r2SCAN+rVV10 gives a self-localized electron in BaTe3 [P-42_1m] (remark: no self-trapped carrier was found) an E_trap of 0.00 eV.

r²SCAN gives a self-localized electron in Al6O11Sr2 [Pnnm] (remark: no self-trapped carrier was found) an E_trap of 0.00 eV.

r²SCAN predicts that a self-trapped hole (STH) in AlBCaO4 [Ccc2] has an E_trap of 1.17 eV, an Et − Ev of 2.64 eV, an energy cost of the lattice distortion of 1.47 eV and a hopping barrier of 0.21 eV.

r²SCAN gives a self-trapped hole (STH) in Al7GaN8 [Cm] (remark: no self-trapped carrier was found) an E_trap of 0.00 eV.

r²SCAN gives a self-trapped hole (STH) in zircon-type HfO4Si an E_trap of 0.36 eV, an Et − Ev of 1.36 eV and an energy cost of the lattice distortion of 1.00 eV.

r2SCAN+rVV10 gives a self-localized electron in CdMgSeTe [R3m] (remark: no self-trapped carrier was found) an E_trap of 0.00 eV.

r²SCAN predicts that a self-localized electron in B2C2Mg [Cmce] (remark: no self-trapped carrier was found) has an E_trap of 0.00 eV.

r2SCAN+rVV10 predicts that a self-trapped hole (STH) in BiTe2Tl [R-3m] (remark: no self-trapped carrier was found) has an E_trap of 0.00 eV.

r2SCAN+rVV10 predicts that a self-localized electron in C6H4CsNO3 [P2_1/c] has an E_trap of 0.53 eV, a trap level below the conduction band edge of 1.20 eV, an energy cost of the lattice distortion of 0.67 eV and a hopping barrier of 0.21 eV.

r2SCAN+rVV10 predicts that a self-trapped hole (STH) in KLaS2 [R-3m] has an E_trap of 0.17 eV, an Et − Ev of 0.64 eV, an energy cost of the lattice distortion of 0.47 eV and a hopping barrier of 0.05 eV.

r²SCAN gives a self-trapped hole (STH) in GaMg2N4Sb [Pmn2_1] an E_trap of 0.15 eV, an Et − Ev of 0.53 eV and an energy cost of the lattice distortion of 0.38 eV.

r2SCAN+rVV10 gives a self-trapped hole in Ba2ZnSb2 [Ibam] (remark: no self-trapped carrier was found) an E_trap of 0.00 eV.

r²SCAN gives a self-trapped electron in calcium ferrite-type MgAl2O4 [Pnma] (remark: no self-trapped carrier was found) an E_trap of 0.00 eV.